* C16H8O10V2 (I4122, No. 98): r²SCAN+rVV10 T_MFA 107 K, Weiss temperature θ_W -107 K, magnon energy bandwidth 28 meV, speed of the fastest magnons 13 km s⁻¹
* RbKPtC2 (P3m1): PET-MAD-S 1.6 (machine-learned potential) lowest q = 0 optical phonon frequency ν_opt (minus sign if imaginary) 43.98 cm^-1